compound  symmetry  functional  unit cell volume (Z = 2) [Å³]
NiCo5HfGe6  Cmm2  MACE-MPA-0 (machine-learned potential)  347.5